Computed values

YCrO4F (C2/m, #12) / r²SCAN / isochoric heat capacity (50 K): 27.3 J/(mol K) / isochoric heat capacity (100 K): 63.7 J/(mol K) / isochoric heat capacity (200 K): 108.5 J/(mol K) / isochoric heat capacity (298 K): 130.2 J/(mol K) / isochoric heat capacity (600 K): 158.2 J/(mol K) / isochoric heat capacity (1000 K): 168.0 J/(mol K)
Rb3Nb(O2)4 (I-42m, #121) / r²SCAN / isochoric heat capacity (50 K): 82 J/(mol K) / isochoric heat capacity (100 K): 140 J/(mol K) / isochoric heat capacity (200 K): 205 J/(mol K) / isochoric heat capacity (298 K): 239 J/(mol K) / isochoric heat capacity (600 K): 278 J/(mol K) / isochoric heat capacity (1000 K): 292 J/(mol K)
HfGeS3 (Pnma) / r2SCAN+rVV10 / isochoric heat capacity (50 K): 32.5 J/(mol K) / isochoric heat capacity (100 K): 66.5 J/(mol K) / isochoric heat capacity (200 K): 102.0 J/(mol K) / isochoric heat capacity (298 K): 113.5 J/(mol K) / isochoric heat capacity (600 K): 122.0 J/(mol K) / isochoric heat capacity (1000 K): 123.5 J/(mol K)
TbFe(CN)6·4H2O (Cmcm) / r2SCAN+rVV10 / isochoric heat capacity (50 K): 75 J/(mol K) / isochoric heat capacity (100 K): 174 J/(mol K) / isochoric heat capacity (200 K): 315 J/(mol K) / isochoric heat capacity (298 K): 390 J/(mol K) / isochoric heat capacity (600 K): 484 J/(mol K) / isochoric heat capacity (1000 K): 541 J/(mol K)
Nb2S9 (P-1, #2) / r2SCAN+rVV10 / isochoric heat capacity (50 K): 50 J/(mol K) / isochoric heat capacity (100 K): 118 J/(mol K) / isochoric heat capacity (200 K): 202 J/(mol K) / isochoric heat capacity (298 K): 235 J/(mol K) / isochoric heat capacity (600 K): 264 J/(mol K) / isochoric heat capacity (1000 K): 271 J/(mol K)
Ba2CaFeO6 (Fm-3m, #225) / r2SCAN+U / isochoric heat capacity (50 K): 43 J/(mol K) / isochoric heat capacity (100 K): 103 J/(mol K) / isochoric heat capacity (200 K): 176 J/(mol K) / isochoric heat capacity (298 K): 208 J/(mol K) / isochoric heat capacity (600 K): 238 J/(mol K) / isochoric heat capacity (1000 K): 245 J/(mol K)
Mg2CdS3 (Fdd2) / r²SCAN / isochoric heat capacity (50 K): 33.6 J/(mol K) / isochoric heat capacity (100 K): 72.6 J/(mol K) / isochoric heat capacity (200 K): 117.6 J/(mol K) / isochoric heat capacity (298 K): 133.2 J/(mol K) / isochoric heat capacity (600 K): 145.2 J/(mol K) / isochoric heat capacity (1000 K): 148.2 J/(mol K)
DyGa (Cmcm, #63) / r²SCAN / isochoric heat capacity (50 K): 22.8 J/(mol K) / isochoric heat capacity (100 K): 39.2 J/(mol K) / isochoric heat capacity (200 K): 46.8 J/(mol K) / isochoric heat capacity (298 K): 48.4 J/(mol K) / isochoric heat capacity (600 K): 49.6 J/(mol K) / isochoric heat capacity (1000 K): 49.8 J/(mol K)
Mg5Te4S (I-4m2) / r2SCAN+rVV10 / isochoric heat capacity (50 K): 83 J/(mol K) / isochoric heat capacity (100 K): 150 J/(mol K) / isochoric heat capacity (200 K): 213 J/(mol K) / isochoric heat capacity (298 K): 231 J/(mol K) / isochoric heat capacity (600 K): 245 J/(mol K) / isochoric heat capacity (1000 K): 248 J/(mol K)
WOI3 (P42/mnm, #136) / r2SCAN+U+rVV10 / isochoric heat capacity (50 K): 54.5 J/(mol K) / isochoric heat capacity (100 K): 84.5 J/(mol K) / isochoric heat capacity (200 K): 106.5 J/(mol K) / isochoric heat capacity (298 K): 114.5 J/(mol K) / isochoric heat capacity (600 K): 121.5 J/(mol K) / isochoric heat capacity (1000 K): 123.5 J/(mol K)
Rb3V5O14 (P31m, #157) / r²SCAN / isochoric heat capacity (50 K): 114 J/(mol K) / isochoric heat capacity (100 K): 213 J/(mol K) / isochoric heat capacity (200 K): 341 J/(mol K) / isochoric heat capacity (298 K): 411 J/(mol K) / isochoric heat capacity (600 K): 499 J/(mol K) / isochoric heat capacity (1000 K): 530 J/(mol K)
ZrFeRhAl (F-43m, #216) / r²SCAN / isochoric heat capacity (50 K): 13.6 J/(mol K) / isochoric heat capacity (100 K): 49.2 J/(mol K) / isochoric heat capacity (200 K): 81.6 J/(mol K) / isochoric heat capacity (298 K): 90.8 J/(mol K) / isochoric heat capacity (600 K): 97.6 J/(mol K) / isochoric heat capacity (1000 K): 98.8 J/(mol K)
AgBi2S3Cl (P21/m, #11) / r²SCAN / isochoric heat capacity (50 K): 76.3 J/(mol K) / isochoric heat capacity (100 K): 125.3 J/(mol K) / isochoric heat capacity (200 K): 157.5 J/(mol K) / isochoric heat capacity (298 K): 166.6 J/(mol K) / isochoric heat capacity (600 K): 172.2 J/(mol K) / isochoric heat capacity (1000 K): 173.6 J/(mol K)
MnAl2TeO8 (Cmmm, #65) / r2SCAN+U / isochoric heat capacity (50 K): 10 J/(mol K) / isochoric heat capacity (100 K): 49 J/(mol K) / isochoric heat capacity (200 K): 139 J/(mol K) / isochoric heat capacity (298 K): 199 J/(mol K) / isochoric heat capacity (600 K): 266 J/(mol K) / isochoric heat capacity (1000 K): 287 J/(mol K)
Al5C3N (P63mc, #186) / r²SCAN / isochoric heat capacity (50 K): 5.4 J/(mol K) / isochoric heat capacity (100 K): 35.1 J/(mol K) / isochoric heat capacity (200 K): 100.8 J/(mol K) / isochoric heat capacity (298 K): 144.9 J/(mol K) / isochoric heat capacity (600 K): 198.0 J/(mol K) / isochoric heat capacity (1000 K): 214.2 J/(mol K)
Ba2CuTeO6 (I4/mmm) / r²SCAN / isochoric heat capacity (50 K): 44 J/(mol K) / isochoric heat capacity (100 K): 105 J/(mol K) / isochoric heat capacity (200 K): 173 J/(mol K) / isochoric heat capacity (298 K): 205 J/(mol K) / isochoric heat capacity (600 K): 236 J/(mol K) / isochoric heat capacity (1000 K): 244 J/(mol K)
low-temperature tetragonal Pr2NiO4 / r2SCAN+U / isochoric heat capacity (50 K): 27.3 J/(mol K) / isochoric heat capacity (100 K): 70.0 J/(mol K) / isochoric heat capacity (200 K): 122.5 J/(mol K) / isochoric heat capacity (298 K): 144.9 J/(mol K) / isochoric heat capacity (600 K): 165.9 J/(mol K) / isochoric heat capacity (1000 K): 171.5 J/(mol K)
Bi2OSe2 (Cmc21, #36) / r2SCAN+rVV10 / isochoric heat capacity (50 K): 55.0 J/(mol K) / isochoric heat capacity (100 K): 88.5 J/(mol K) / isochoric heat capacity (200 K): 110.5 J/(mol K) / isochoric heat capacity (298 K): 117.5 J/(mol K) / isochoric heat capacity (600 K): 123.0 J/(mol K) / isochoric heat capacity (1000 K): 124.0 J/(mol K)
CuFeAsO6 (C2/c, #15) / r2SCAN+U / isochoric heat capacity (50 K): 15.3 J/(mol K) / isochoric heat capacity (100 K): 51.3 J/(mol K) / isochoric heat capacity (200 K): 117.9 J/(mol K) / isochoric heat capacity (298 K): 159.3 J/(mol K) / isochoric heat capacity (600 K): 204.3 J/(mol K) / isochoric heat capacity (1000 K): 216.9 J/(mol K)
La6UO12 (R-3, #148) / r²SCAN / isochoric heat capacity (50 K): 78 J/(mol K) / isochoric heat capacity (100 K): 198 J/(mol K) / isochoric heat capacity (200 K): 340 J/(mol K) / isochoric heat capacity (298 K): 401 J/(mol K) / isochoric heat capacity (600 K): 452 J/(mol K) / isochoric heat capacity (1000 K): 466 J/(mol K)
YCuHfS4 (Imma) / r²SCAN / isochoric heat capacity (50 K): 44.1 J/(mol K) / isochoric heat capacity (100 K): 95.9 J/(mol K) / isochoric heat capacity (200 K): 144.9 J/(mol K) / isochoric heat capacity (298 K): 160.3 J/(mol K) / isochoric heat capacity (600 K): 170.8 J/(mol K) / isochoric heat capacity (1000 K): 172.9 J/(mol K)
ilmenite-type ZnSiO3 (R-3, #148) / r²SCAN / isochoric heat capacity (50 K): 7.5 J/(mol K) / isochoric heat capacity (100 K): 25.5 J/(mol K) / isochoric heat capacity (200 K): 59.0 J/(mol K) / isochoric heat capacity (298 K): 82.5 J/(mol K) / isochoric heat capacity (600 K): 110.5 J/(mol K) / isochoric heat capacity (1000 K): 119.5 J/(mol K); vs expt.: ZnSiO3 (phase not stated): heat capacity 84.762 J/(mol K) (298 K)
SrGeS2 (Pmc21, #26) / r²SCAN / isochoric heat capacity (50 K): 30.4 J/(mol K) / isochoric heat capacity (100 K): 62.8 J/(mol K) / isochoric heat capacity (200 K): 86.8 J/(mol K) / isochoric heat capacity (298 K): 93.6 J/(mol K) / isochoric heat capacity (600 K): 98.0 J/(mol K) / isochoric heat capacity (1000 K): 99.2 J/(mol K)
K3(B12H12)Br (R-3m, #166) / r²SCAN / isochoric heat capacity (50 K): 95 J/(mol K) / isochoric heat capacity (100 K): 134 J/(mol K) / isochoric heat capacity (200 K): 199 J/(mol K) / isochoric heat capacity (298 K): 294 J/(mol K) / isochoric heat capacity (600 K): 484 J/(mol K) / isochoric heat capacity (1000 K): 582 J/(mol K)
InGa2N3 (Cc, #9) / r²SCAN / isochoric heat capacity (50 K): 16.2 J/(mol K) / isochoric heat capacity (100 K): 44.4 J/(mol K) / isochoric heat capacity (200 K): 84.0 J/(mol K) / isochoric heat capacity (298 K): 109.2 J/(mol K) / isochoric heat capacity (600 K): 136.8 J/(mol K) / isochoric heat capacity (1000 K): 144.6 J/(mol K)
SrCuScSe3 (Cmcm, #63) / r²SCAN / isochoric heat capacity (50 K): 55.2 J/(mol K) / isochoric heat capacity (100 K): 107.4 J/(mol K) / isochoric heat capacity (200 K): 136.8 J/(mol K) / isochoric heat capacity (298 K): 143.4 J/(mol K) / isochoric heat capacity (600 K): 148.2 J/(mol K) / isochoric heat capacity (1000 K): 148.8 J/(mol K)
TbAl (Pbcm, #57) / r²SCAN / isochoric heat capacity (50 K): 17.2 J/(mol K) / isochoric heat capacity (100 K): 32.4 J/(mol K) / isochoric heat capacity (200 K): 43.6 J/(mol K) / isochoric heat capacity (298 K): 46.8 J/(mol K) / isochoric heat capacity (600 K): 49.0 J/(mol K) / isochoric heat capacity (1000 K): 49.6 J/(mol K)
Pb2CrF7 (P21/c) / r2SCAN+U / isochoric heat capacity (50 K): 67 J/(mol K) / isochoric heat capacity (100 K): 127 J/(mol K) / isochoric heat capacity (200 K): 192 J/(mol K) / isochoric heat capacity (298 K): 218 J/(mol K) / isochoric heat capacity (600 K): 241 J/(mol K) / isochoric heat capacity (1000 K): 246 J/(mol K)
BiMnIn2S6 (P-1, #2) / r²SCAN / isochoric heat capacity (50 K): 80 J/(mol K) / isochoric heat capacity (100 K): 149 J/(mol K) / isochoric heat capacity (200 K): 211 J/(mol K) / isochoric heat capacity (298 K): 230 J/(mol K) / isochoric heat capacity (600 K): 244 J/(mol K) / isochoric heat capacity (1000 K): 248 J/(mol K)
CoSnO3 (R3c) / r2SCAN+U / isochoric heat capacity (50 K): 11.0 J/(mol K) / isochoric heat capacity (100 K): 37.5 J/(mol K) / isochoric heat capacity (200 K): 76.5 J/(mol K) / isochoric heat capacity (298 K): 96.5 J/(mol K) / isochoric heat capacity (600 K): 116.0 J/(mol K) / isochoric heat capacity (1000 K): 121.5 J/(mol K)
hexagonal ZrRuP / r²SCAN / isochoric heat capacity (50 K): 14.7 J/(mol K) / isochoric heat capacity (100 K): 38.4 J/(mol K) / isochoric heat capacity (200 K): 60.6 J/(mol K) / isochoric heat capacity (298 K): 67.5 J/(mol K) / isochoric heat capacity (600 K): 72.9 J/(mol K) / isochoric heat capacity (1000 K): 74.1 J/(mol K)
BPS4 (I222, #23) / r2SCAN+rVV10 / isochoric heat capacity (50 K): 27.6 J/(mol K) / isochoric heat capacity (100 K): 55.2 J/(mol K) / isochoric heat capacity (200 K): 93.0 J/(mol K) / isochoric heat capacity (298 K): 114.6 J/(mol K) / isochoric heat capacity (600 K): 138.6 J/(mol K) / isochoric heat capacity (1000 K): 145.2 J/(mol K)